DFT results

1. SiP in C2/m, uniaxially strained by +3% along [010], zero transverse strain: rVV10 lowest Γ-point phonon frequency excluding acoustic modes (imaginary reported as negative) 93.80 cm⁻¹